DFT results

formula	space group	case	method	remark	S at carrier concentration 1e+18 cm⁻³ and T = 600 K [uV/K]	S at carrier concentration 1e+19 cm⁻³ and T = 600 K [uV/K]	S at carrier concentration 1e+20 cm⁻³ and T = 600 K [uV/K]	S at carrier concentration 1e+21 cm⁻³ and T = 600 K [uV/K]
β-Sr2SiO4	#14	free holes	HSE06 + spin-orbit coupling	-	785	587	389	197
orthorhombic PtLi2H2	#71	free holes	HSE06 + spin-orbit coupling	-	11	11	11	6
trigonal Ge2Sb2Se5	#164	conduction electrons	r²SCAN + spin-orbit coupling	The undoped crystal's own electrons and holes change the coefficient by 10 μV/K or more up to 10²⁰ per cm³ at 300 K, up to 10²⁰ at 600 K and up to 10²¹ at 900 K, and the second set's often at heavier doping and lower temperature too. Those values hang on the overlap, and on giving electrons and holes the same relaxation time. r2SCAN can close a real gap. HSE06 gives these bands no gap	-19	-23	-53	-60
hexagonal AlScCO	#186	conduction electrons	r²SCAN + spin-orbit coupling	-	-684	-487	-292	-127
monoclinic TiAs2O7	#15	free holes	r²SCAN + spin-orbit coupling	-	762	564	366	173
orthorhombic In2SrSe2S2	#66	conduction electrons	r²SCAN + spin-orbit coupling	-	-571	-378	-206	-64
Pr2O2Te	I4/mmm	holes	r²SCAN + spin-orbit coupling	-	717	520	326	143
Ag2GeS3	Imm2	holes	r²SCAN + spin-orbit coupling	The undoped crystal's own electrons and holes change the coefficient by 10 μV/K or more up to 10¹⁹ per cm³ at 300 K, up to 10²⁰ at 600 K and up to 10²⁰ at 900 K, and the second set's often at heavier doping and lower temperature too. Those values, of which some even have their sign reversed, hang on the gap, and on giving electrons and holes the same relaxation time. r2SCAN usually makes a gap too narrow. HSE06 gives these bands a gap of 0.80 eV	-98	45	232	67
rhombohedral Ca3GeN3	#148	free holes	HSE06 + spin-orbit coupling	-	704	506	309	126
monoclinic AgTeO3	#11	free holes	r²SCAN + spin-orbit coupling	-	790	591	393	196
cubic CaGeF6	#225	free holes	HSE06 + spin-orbit coupling	The holes are so heavy that they may hop rather than move in bands, which the calculation assumes	885	686	488	289
monoclinic ordered HfSe1.5S1.5	#6	free holes	HSE06 + spin-orbit coupling	-	556	359	169	45
YScO2Te	P21/m	holes	HSE06 + spin-orbit coupling	-	587	390	201	45
orthorhombic-I HfO2	Pbca	holes	HSE06 + spin-orbit coupling	-	812	614	417	228
trigonal InGeTe3	#162	conduction electrons	r²SCAN + spin-orbit coupling	The undoped crystal's own electrons and holes change the coefficient by 10 μV/K or more up to 10¹⁸ per cm³ at 600 K and up to 10¹⁹ at 900 K, and the second set's often at heavier doping and lower temperature too. Those values hang on the gap, and on giving electrons and holes the same relaxation time. r2SCAN usually makes a gap too narrow. HSE06 gives these bands a gap of 0.78 eV	-516	-381	-199	-59
monoclinic LiSbS2	#15	conduction electrons	HSE06 + spin-orbit coupling	-	-624	-426	-234	-77